DFT results

MnP-type PtSi, substitutional nickel on the platinum site, 1-in-16 replacement by SevenNet-0 (machine-learned potential) -> substitution energy 0.30 eV
FeIr4 (I4/mmm) by DFT-r2SCAN -> magnetic moment 0.00 μB/atom
Nd4N2S3 (C2/m, #12) by DFT-PBE (remark: 4f levels left out) -> theoretical band gap 1.25 eV
In3GaSb4 (P-43m, #215) by DFT-PBEsol -> bulk modulus 45 GPa